First-principles data

When AgI$_2$Br$_4$ in P1 is calculated with r2SCAN+rVV10, the spectral width of the indefinite-permittivity range is 0.81 eV and the ⟨ε$_2$^inter⟩ (800–2500 nm) is 7.8. When Pu$_2$AsON in P3m1 is calculated with r2SCAN meta-GGA, the calculated E$_g$ (insulating spin channel) is 1.13 eV. We ran RPBE on L12 NbRh$_3$ and found that its C$_{33}$ is 379 GPa, its C$_{44}$ is 173 GPa and its C$_{66}$ is 173 GPa. When Pt$_3$GeSi$_2$ in P2$_1$/m is calculated with r2SCAN meta-GGA, the minimum Pt–Si interatomic distance is 2.42 angstrom and the minimum Pt–Ge interatomic distance is 2.51 angstrom. When FeCu$_2$Ga$_4$ in I4/mmm (under biaxial strain of -2% in the (100) plane) is calculated with r2SCAN meta-GGA, the lattice constant c is 11.72 angstrom, the mass density is 8.126 g/cm³, the mean nearest-neighbour distance is 2.416 angstrom, the distance from gallium to the closest atom in its first coordination shell is 2.377 angstrom, the distance from Ga to its farthest first-shell neighbor is 2.839 angstrom and the lattice strain perpendicular to the (100) planes is 1.359 %. We ran HSE06 hybrid DFT on C11b Cr2Al in I4/mmm (+1.6% biaxial strain in the (110) plane, other dimensions held) and found that its lowest Γ-point phonon frequency excluding acoustic modes (imaginary reported as negative) is 234.5 1/cm. When Ru4PrB4 in I41/acd, no. 142 is calculated with r2SCAN meta-GGA (remark: 4f levels left out), the calculated band gap is 0.00 eV. We ran r2SCAN+rVV10 with HSE06 band edges on KLaTe$_2$(10-14)/Ba$_2$ZnN$_2$(001) and found that its band offset VBM(KLaTe$_2$) − VBM(Ba$_2$ZnN$_2$) is -1.22 eV and its band offset CBM(KLaTe$_2$) − CBM(Ba$_2$ZnN$_2$) is -0.44 eV. We ran r2SCAN meta-GGA on CaZnSnAs$_2$ in Cmc2$_1$ and found that its energy above the convex hull is 84 meV per atom, its atomisation energy per atom is 3.13 eV per atom, its mass density is 5.03 g/cm³ and its energy of formation including the spin-orbit interaction is -0.622 eV per atom. We ran r2SCAN meta-GGA on Ca8Ag2Bi in C2/m and found that its real part of the relative permittivity at 633 nm is -7.2 and its imaginary part of the relative permittivity at 633 nm is 8.7. When Ca$_3$YRh$_8$ in R3m is calculated with r2SCAN meta-GGA, the plasma frequency ω$_p$ is 4.56 eV, the root-mean-square Fermi velocity is 3.91 ×10⁵ m/s, the λ × ρ$_0$ is 10.3 ×10⁻¹⁶ Ω m², the minimum plasma frequency is 4.46 eV, the maximum plasma frequency is 4.61 eV and the resistivity–mean free path product along the best axis is 10.0 ×10⁻¹⁶ Ω m². We ran DFT (PBEsol) on TaSi3C4 in R3m and found that its lowest Γ-point phonon frequency excluding acoustic modes (imaginary reported as negative) is 42.48 1/cm. We ran r2SCAN meta-GGA on Mg3ZnGa in P1 and found that its DOS at the Fermi level is 0.34 per eV per atom. We ran r2SCAN with spin–orbit coupling on KZn4P3 in R-3m (remark: The undoped crystal's own electrons and holes change the coefficient by 10 μV/K or more up to 10¹⁸ per cm³ at 600 K and up to 10¹⁹ at 900 K, and the second set's often at heavier doping and lower temperature too. Those values, of which some even have their sign reversed, hang on the gap, and on giving electrons and holes the same relaxation time. r2SCAN usually makes a gap too narrow. HSE06 gives these bands a gap of 1.17 eV) and found that its intrinsic S$_{aa}$(600 K) is -237 uV/K, its intrinsic S$_{aa}$(900 K) is -185 uV/K, its S$_c$ (undoped, 600 K) is -248 uV/K and its S$_c$ (undoped, 900 K) is -251 uV/K. We ran r2SCAN+U on Sr$_2$ScMoO$_6$ in P-1 and found that its strontium electric field gradient (V$_{zz}$) is -2.56 ×10²¹ V/m², its asymmetry parameter of the electric field gradient at Sr is 0.48, its magnitude of the Sr quadrupole coupling constant is 18.9 MHz, its highest Sr NQR frequency is 3.09 MHz, its scandium electric field gradient (V$_{zz}$) is 1.75 ×10²¹ V/m² and its asymmetry parameter of the electric field gradient at Sc is 0.43. When Ta4W3Mo in Pmmm is calculated with r2SCAN meta-GGA, the interband contribution to ε$_2$ at 0.5 eV is 29, the interband contribution to ε$_2$ at 0.75 eV is 23, the interband contribution to ε$_2$ at 1 eV is 23, the interband contribution to ε$_2$ at 1.25 eV is 23, the interband contribution to ε$_2$ at 1.5 eV is 24 and the interband contribution to ε$_2$ at 2 eV is 14. When ZrPdAs$_2$ in P4/nmm is calculated with r2SCAN meta-GGA, the spectral width of the indefinite-permittivity range is 0.00 eV and the ⟨ε$_2$^inter⟩ (800–2500 nm) is 42. We ran r2SCAN meta-GGA on Y3SiSe2 in Immm (remark: metallic, and in good metals electrons carry most of the heat) and found that its Wiedemann–Franz electronic thermal conductivity at 300 K is 38 W/(m K), its K/μ is 1.49, its speed of longitudinal sound waves is 5.32 km/s, its speed of sound (transverse waves) is 3.17 km/s, its Debye sound velocity v$_D$ is 3.51 km/s, its characteristic Debye temperature Θ is 360 K and its minimum lattice thermal conductivity κ$_{min}$ is 0.77 W/(m K). When TaNb$_2$N$_5$ in C2/m is calculated with r2SCANh, the calculated band gap is 2.23 eV. We ran r2SCAN+U on Sr$_2$GaSbO$_6$ in I4/m and found that its mass density is 6.30 g/cm³ and its ΔE vs. competing phases is -13 meV per atom. When it is measured, the density is 6.22 g/cm³ (tetragonal). We ran r2SCAN+rVV10 on SmPtGeBr$_7$ in Cmcm (remark: 4f levels left out) and found that its calculated band gap is 0.79 eV. When double perovskite Sr$_2$AlTaO$_6$ in Fm-3m is calculated with QSGW with the vertex, the bandgap E$_g$ (QSGW + vertex) is 6.71 eV and the minimum direct band gap from QSGW with vertex corrections is 6.71 eV. We ran rev-vdW-DF2 on CuZnSeBr in R3m and found that its mass density is 5.16 g/cm³ and its ΔE vs. competing phases is 65 meV per atom. We ran r2SCAN meta-GGA on CsAlSnF$_6$ in Cm and found that its energy above the convex hull is 28 meV per atom, its atomisation energy per atom is 4.63 eV per atom, its mass density is 4.11 g/cm³ and its energy of formation including the spin-orbit interaction is -3.205 eV per atom.